DFT results

1. Ta4FeRh(101) surface (space group No. 124), 3.9 Å film: PBEsol+DMFT Sommerfeld parameter γ 13.014 mJ/(mol K²)
2. Pd2Cu3Au3 (space group No. 10): PBEsol+DMFT Sommerfeld parameter γ 6.800 mJ/(mol K²)
3. LaRh2B2O (space group I4/mmm), +3% shear strain between [110] and [001]: PBEsol+DMFT Sommerfeld parameter γ 5.052 mJ/(mol K²)
4. δ′-NbN, +3.38% shear strain between [0001] and [1-100]: PBEsol+DMFT Sommerfeld parameter γ 1.064 mJ/(mol K²) [experiment: unstrained NbN (phase not stated): Sommerfeld coefficient = 2.6 mJ/(mol K²) (low-temperature specific heat)]
5. TiV2O7 (space group No. 205): DFT (r2SCAN) Cv(50 K) 33 J/(mol K), Cv(100 K) 82 J/(mol K), Cv(200 K) 148 J/(mol K), Cv(298 K) 183 J/(mol K), Cv(600 K) 225 J/(mol K), Cv(1000 K) 240 J/(mol K)
6. Sr3FeRhO7 (space group No. 107): r2SCAN+U E_hull 21 meV per atom, electronic DOS g(EF) 0.21 per eV per atom, γ_bare 6.0 mJ/(mol K²), ρ 5.75 g/cm³
7. Cu3In2RhO6 (space group C2/m): DFT (PBEsol) αV/3 (300 K) 3.744 ppm/°C, Grüneisen parameter at 300 K 0.617, Cp (300 K) 236.4 J/(mol K), entropy (298.15 K) 272.9 J/(mol K)
8. TaNiIrPt (space group No. 119): DFT (r2SCAN) E_hull 57 meV per atom, cohesive energy 6.96 eV per atom, electronic DOS g(EF) 0.64 per eV per atom, γ_bare 6.08 mJ/(mol K²), ρ 18.17 g/cm³, E_form (SOC) -0.607 eV per atom
9. Zr2Ru5GeSi2 (space group No. 127): DFT (r2SCAN) E_hull 11 meV per atom, cohesive energy 6.34 eV per atom, electronic DOS g(EF) 0.26 per eV per atom, γ_bare 6.1 mJ/(mol K²), ρ 9.08 g/cm³
10. WMo2 (space group Fmmm): PET-OMAD-S (machine-learned potential) lowest Γ-point phonon frequency excluding acoustic modes (imaginary reported as negative) 131.1 cm-1, αV/3 (300 K) 5.274 ppm/°C, Grüneisen parameter at 300 K 1.710, Cp (300 K) 70.77 J/(mol K), entropy (298.15 K) 91.11 J/(mol K)
11. YCu10Zn2 (space group Fmmm): DFT (r2SCAN) E_hull 31 meV per atom, cohesive energy 3.64 eV per atom, electronic DOS g(EF) 0.35 per eV per atom, γ_bare 10.9 mJ/(mol K²), ρ 8.26 g/cm³
12. YTi2Al4(100) surface (space group No. 139), 6.8 Å film: PBEsol+DMFT Sommerfeld parameter γ 22.295 mJ/(mol K²)
13. MnFe3Si4 (space group No. 146): PBEsol+DMFT at 600 K with a fixed double counting smaller of the magnetic-ion shares of the valence and conduction band edge states in DMFT, taken as 0 when no gap exists or a wide band sets it 0.00 %, electronic heat capacity coefficient by DMFT 32.16 mJ/(mol K²)
14. PtNi6Zn2 (space group No. 12): PBEsol+DMFT Sommerfeld parameter γ 83.070 mJ/(mol K²)
15. Ta4N5 (space group I4/m): r2SCAN, quasi-harmonic to first order, at constant pressure, with the electrons' part, if any r2SCAN-calculated heat capacity Cp at 300 K 171.0 J/(mol K)
16. CaRuC (space group P4/nmm): PBEsol+DMFT Sommerfeld parameter γ 3.294 mJ/(mol K²)
17. Rb3Co(CN)6 (space group P21/c): DFT (r2SCAN) Cv(50 K) 107 J/(mol K), Cv(100 K) 174 J/(mol K), Cv(200 K) 254 J/(mol K), Cv(298 K) 296 J/(mol K), Cv(600 K) 341 J/(mol K), Cv(1000 K) 366 J/(mol K)
18. Mo3VS2Se6 (space group No. 156), on the lattice of Hf3VS2Se6: PBEsol+DMFT Sommerfeld parameter γ 67.12 mJ/(mol K²)
19. Ta2CrFe (space group No. 225): DFT (r2SCAN) E_hull 54 meV per atom, cohesive energy 6.01 eV per atom, electronic DOS g(EF) 0.33 per eV per atom, γ_bare 3.12 mJ/(mol K²), ρ 13.69 g/cm³, E_form (SOC) -0.009 eV per atom
20. RhIr2Zn (space group No. 12): DFT (r2SCAN) E_hull 83 meV per atom, cohesive energy 5.43 eV per atom, electronic DOS g(EF) 0.91 per eV per atom, γ_bare 8.56 mJ/(mol K²), ρ 16.51 g/cm³, E_form (SOC) -0.142 eV per atom
21. Cs3CrSe4 (space group Aem2): r2SCAN+rVV10 E_hull 96 meV per atom, cohesive energy 3.15 eV per atom, electronic DOS g(EF) 0.61 per eV per atom, γ_bare 11.60 mJ/(mol K²), ρ 4.25 g/cm³
22. MnNi9Ge2 (space group No. 123): DFT (r2SCAN) E_hull 14 meV per atom, cohesive energy 4.62 eV per atom, electronic DOS g(EF) 0.63 per eV per atom, γ_bare 17.9 mJ/(mol K²), ρ 9.08 g/cm³
23. HfNb2Se6 (space group C2/m), sheet, 1 layer: PBEsol+DMFT Sommerfeld parameter γ 19.332 mJ/(mol K²)
24. Ag3MnCr8S16 (space group No. 160): DFT (r2SCAN) E_hull 2 meV per atom, cohesive energy 3.98 eV per atom, electronic DOS g(EF) 0.34 per eV per atom, γ_bare 22.4 mJ/(mol K²), ρ 4.17 g/cm³